Simulation summary

Q: What does r2SCAN give for HfZn5 [P-62m]?
A: The cell volume per atom is 15.2 A^3/atom.

Q: What does r2SCAN give for MgZnO2 [P63mc] (at 1.5 GPa)?
A: The cell volume per atom is 11.7 A^3/atom.

Task: estimate the r2SCAN result for CsRhCdH6 [P312].
Answer: cell volume per atom 15.0 A^3/atom

Task: estimate the r2SCAN result for Ag3OF [C2/m].
Answer: cell volume per atom 14.9 A^3/atom